According to DFT-PBE, Cr2MnB3 (Cmcm) has a unit cell volume of 199.9 Å³ and a number of formula units Z of 4.